First-principles data

According to DFT-r2SCAN, Sc₂CaSrO₅ (Pnma) has a formation energy of -3.51 eV per atom.
At the DFT-r2SCAN level, Cu₂Co₂₀FeMn (Amm2) (remark: doubtful) shows a formation energy of 0.04 eV per atom.
According to DFT-PBEsol, Co₄AlTi₃ (Im-3m) has a formation energy of -0.49 eV per atom.
At the r2SCAN+rVV10 level, SiTeO₅ (P2₁/c) shows a formation energy of -1.72 eV per atom.
At the DFT-PBEsol level, Hg₄ZnBeTeSe₅ (Cm) shows a formation energy of -0.32 eV per atom.
At the rVV10 level, ErPdSb (F-43m) shows a formation energy of -1.03 eV per atom.
According to HSE06+D3(BJ), PN₂F₅ (P1) has a formation energy of -2.05 eV per atom.
According to optB86b-vdW, MoNb₂TaP₄ (P3m1) has a formation energy of -0.92 eV per atom.
At the vdW-DF2 level, Pb4AsSbBr2 (P2/m) shows a formation energy of -0.54 eV per atom.
At the RPA@r2SCAN level, TaPb₂O₄ (I4/mmm) shows a formation energy of -1.87 eV per atom.
At the DFT-HSE06 level, GeSi7C7Sn (R3m) shows a formation energy of 0.11 eV per atom.
According to DFT-r2SCAN, Al₂RhNb (P4/mmm) has a formation energy of -0.76 eV per atom.
At the r2SCAN+rVV10 level, KHgICl2 (P21/m) shows a formation energy of -1.23 eV per atom.
According to r2SCAN+rVV10, BiAgBr₄ (P2/m) has a formation energy of -0.67 eV per atom.
According to DFT-HSE06, PdLaMgSi₂ (I-4m2) (remark: doubtful: it includes the strain energy of another functional's geometry) has a formation energy of -0.86 eV per atom.
At the BEEF-vdW level, Zr₂Hf₂C (P4/mmm) (1/1 superlattice) shows a formation energy of -0.27 eV per atom.